Within PET-OMat-S (machine-learned potential), trigonal tellurium (remark: doubtful: it relaxed to a cell whose proportions differ from the given one's by over 8%) is found to have a volume of the conventional unit cell (3 atoms) of 105.6 Å³.